Simulation summary

We ran r2SCAN+U+rVV10 on Cs$_3$SrMn$_2$Cl$_9$ [P$\bar{3}$m1] and found that its convex hull distance ΔE$_{hull}$ is 13 meV per atom and its density is 3.49 g cm⁻³.

When C$_3$H$_2$K$_2$O$_5$ [P2$_1$/c] is calculated with r2SCAN+rVV10, the convex hull distance ΔE$_{hull}$ is 117 meV per atom, the cohesion energy is 5.00 eV/atom and the density is 2.15 g cm⁻³.